Q: What does r2SCAN give for intermetallic Sc4Pt3Al16 (space group P4/mmm, No. 123)?
A: The DOS(EF) (with SOC) is 0.20 per eV per atom and the cohesive energy including spin-orbit coupling is 4.53 eV per atom.

Q: What does r2SCAN give for the manganese gold carbide Mn2AuC (space group P6_3/mmc, No. 194)?
A: The ρλ figure of merit along the worst transport axis is 43.2 ×10⁻¹⁶ Ω m².

Q: What does r2SCAN give for MoSi (space group P4/nmm)?
A: The volume per atom is 13.9 Å3/atom.

Q: What does r2SCAN with HSE06 band edges give for Sc vacancy in Ca2ScSbO6 (space group P21/c) (remark: further charges may be stable)?
A: The no. of unpaired electrons for defect charge +3 is 0.00, the no. of unpaired electrons for defect charge +1 is 0.00, the no. of unpaired electrons for defect charge -2 is 1 and the no. of unpaired electrons for defect charge -3 is 0.00.